First-principles data

cubic ZrNi$_{4}$Sn (space group F$\bar{4}$3m); r2SCAN; C$_{V}$ at 50 K 43.8 J/(mol K); C$_{V}$ at 100 K 94.2 J/(mol K); C$_{V}$ at 200 K 130.8 J/(mol K); C$_{V}$ at 298 K 140.4 J/(mol K); C$_{V}$ at 600 K 147.0 J/(mol K); C$_{V}$ at 1000 K 148.8 J/(mol K)
scheelite-type dysprosium vanadate (DyVO4); r²SCAN, harmonic, at constant volume; lattice specific heat at 298 K in the harmonic approximation (r2SCAN) 110.4 J/(mol K)
amorphous SiAlBON (27.3 at.% Si, 7.6 at.% Al, 7.1 at.% B, 20.9 at.% O and 37.1 at.% N); r²SCAN+rVV10 (remark: a learned potential made the glass); phonon entropy at room temperature 1.29 k_B per atom; vibrational zero-point energy 112 meV per atom
monoclinic Ni$_{3}$Ir$_{8}$ (space group C2/m); r2SCAN; convex hull distance ΔE$_{hull}$ 17 meV per atom; cohesive energy of the solid 6.44 eV per atom; DOS at the Fermi level 0.99 per eV per atom; unrenormalised electronic heat capacity coefficient 25.5 mJ/(mol K²); ρ 19.42 g/cm^3; formation enthalpy with spin-orbit coupling -0.003 eV per atom
cubic LiRhPdZn (space group F$\bar{4}$3m); PBEsol+DMFT; electronic specific-heat coefficient γ 5.188 mJ/(mol K²)
tetragonal HfPdFeGa (space group I$\bar{4}$m2), +2.4% shear strain between [001] and [110]; PBEsol+DMFT; electronic specific-heat coefficient γ 20.852 mJ/(mol K²)
triclinic BaSiAs$_{3}$ (space group P1); r²SCAN+rVV10; convex hull distance ΔE$_{hull}$ 101 meV per atom; cohesive energy of the solid 3.82 eV per atom; DOS at the Fermi level 0.18 per eV per atom; unrenormalised electronic heat capacity coefficient 2.15 mJ/(mol K²); ρ 4.72 g/cm^3
tetragonal PtNi$_{2}$Co$_{3}$ (space group P4/mmm); PBEsol+DMFT; electronic specific-heat coefficient γ 154.14 mJ/(mol K²)
monoclinic GaRuO$_{4}$ (space group P2$_{1}$/c); r²SCAN, quasi-harmonic to first order, at constant pressure, with the electrons' part, if any; C$_{p}$(300 K) from r2SCAN 111.0 J/(mol K)
rhombohedral Ti$_{3}$CoPt$_{2}$Ge$_{3}$ (space group R32); PBEsol+DMFT; electronic specific-heat coefficient γ 15.543 mJ/(mol K²)
trigonal BaNi$_{10}$ (space group P$\bar{3}$), element: Ba; a learned potential, harmonic, on a structure that the potential relaxed and DFT didn't; upper-to-lower edge frequency ratio of the lowest phonon band gap (machine-learning potential, 1 if no gap) 1; MLIP zero-point energy E$_{ZPE}$ 35.4 meV per atom; vibrational entropy at 298 K from a machine-learning potential 334 J/(mol K); average vibrational frequency of Ba from a machine-learning potential 62 cm⁻¹
alpha-potassium yttrium tungstate (KYW2O8); r2SCAN; vib. entropy (50 K) 19 J/(mol K); vib. entropy (100 K) 68 J/(mol K); vib. entropy (200 K) 168 J/(mol K); vib. entropy (298 K) 250 J/(mol K); vib. entropy (600 K) 427 J/(mol K); vib. entropy (1000 K) 571 J/(mol K)
monoclinic La$_{2}$TiVO$_{6}$ (space group P2$_{1}$/c); r²SCAN+U; vib. entropy (50 K) 14 J/(mol K); vib. entropy (100 K) 53 J/(mol K); vib. entropy (200 K) 139 J/(mol K); vib. entropy (298 K) 212 J/(mol K); vib. entropy (600 K) 366 J/(mol K); vib. entropy (1000 K) 489 J/(mol K)
tetragonal NbFeNi$_{2}$ (space group I4/mmm); r2SCAN; convex hull distance ΔE$_{hull}$ 70 meV per atom; cohesive energy of the solid 5.23 eV per atom; DOS at the Fermi level 0.61 per eV per atom; unrenormalised electronic heat capacity coefficient 5.76 mJ/(mol K²); ρ 8.88 g/cm^3
monoclinic gold monosulfide (AuS) (space group C2/c); r2SCAN; convex hull distance ΔE$_{hull}$ 77 meV per atom; cohesive energy of the solid 3.24 eV per atom; DOS at the Fermi level 0.27 per eV per atom; unrenormalised electronic heat capacity coefficient 1.30 mJ/(mol K²); ρ 9.37 g/cm^3; formation enthalpy with spin-orbit coupling -0.052 eV per atom
trigonal YAlTeO$_{6}$ (space group P$\bar{3}$1c); r2SCAN; C$_{V}$ at 50 K 16.2 J/(mol K); C$_{V}$ at 100 K 52.2 J/(mol K); C$_{V}$ at 200 K 117.0 J/(mol K); C$_{V}$ at 298 K 158.4 J/(mol K); C$_{V}$ at 600 K 203.4 J/(mol K); C$_{V}$ at 1000 K 216.0 J/(mol K)
H-phase Ti$_{2}$AlC; PBEsol+DMFT at 600 K with a fixed double counting, paramagnetic; paramagnetic DMFT band gap 0.0 eV; correlation-induced mass enhancement calculated with DMFT 1.12; DMFT Sommerfeld coefficient per mole of formula units 3.4 mJ/(mol K²); instantaneous local moment (DFT+DMFT) 1.557 μ_B; long-time μ$_{loc}$ (DMFT) 0.09 μ_B [experimental value: band gap = 0 eV (MAX phase, a metal, no gap), Sommerfeld coefficient = 4.6 mJ/(mol K²) (MAX phase, low-temperature heat capacity)]
tetragonal ordered PbS$_{0.25}$Se$_{0.75}$ (space group P4/mmm); PBEsol; softest optical mode frequency at q = 0 (negative if unstable) 12.69 cm⁻¹; coefficient of linear expansion at room temperature averaged over the three principal axes 20.18 10⁻⁶/K; in-plane (⊥ c) coefficient of linear thermal expansion at room temperature 17.53 10⁻⁶/K; linear thermal expansion coefficient parallel to the c axis at room temperature 25.48 10⁻⁶/K; macroscopic Grüneisen parameter at room temperature 2.306; constant-pressure heat capacity at room temperature 51.00 J/(mol K)
TaNb14Mo (space group P4/mmm); r2SCAN; convex hull distance ΔE$_{hull}$ 12 meV per atom; cohesive energy of the solid 6.49 eV per atom; DOS at the Fermi level 1.31 per eV per atom; unrenormalised electronic heat capacity coefficient 49.6 mJ/(mol K²); ρ 9.17 g/cm^3; formation enthalpy with spin-orbit coupling -0.014 eV per atom
tetragonal In$_{5}$Bi$_{3}$ (space group I4/mcm); r²SCAN+rVV10; vib. entropy (50 K) 144.0 J/(mol K); vib. entropy (100 K) 263.2 J/(mol K); vib. entropy (200 K) 396.0 J/(mol K); vib. entropy (298 K) 475.2 J/(mol K); vib. entropy (600 K) 613.6 J/(mol K); vib. entropy (1000 K) 716.0 J/(mol K)
rhombohedral Ti$_{2}$W$_{5}$ (space group R$\bar{3}$m); PBEsol+DMFT; electronic specific-heat coefficient γ 15.470 mJ/(mol K²)
Sc8Ge3Te4S (space group R-3m); r2SCAN; convex hull distance ΔE$_{hull}$ 10 meV per atom; cohesive energy of the solid 4.83 eV per atom; DOS at the Fermi level 0.33 per eV per atom; unrenormalised electronic heat capacity coefficient 12.5 mJ/(mol K²); ρ 5.08 g/cm^3; formation enthalpy with spin-orbit coupling -1.328 eV per atom
orthorhombic Ca$_{3}$BiO$_{3}$Cl$_{3}$ (space group Pnma); r2SCAN; C$_{V}$ at 50 K 62 J/(mol K); C$_{V}$ at 100 K 129 J/(mol K); C$_{V}$ at 200 K 194 J/(mol K); C$_{V}$ at 298 K 219 J/(mol K); C$_{V}$ at 600 K 241 J/(mol K); C$_{V}$ at 1000 K 246 J/(mol K)
YAuTe2 (space group Imm2); r²SCAN+rVV10; convex hull distance ΔE$_{hull}$ 121 meV per atom; cohesive energy of the solid 4.24 eV per atom; DOS at the Fermi level 0.16 per eV per atom; unrenormalised electronic heat capacity coefficient 1.52 mJ/(mol K²); ρ 7.69 g/cm^3; formation enthalpy with spin-orbit coupling -0.938 eV per atom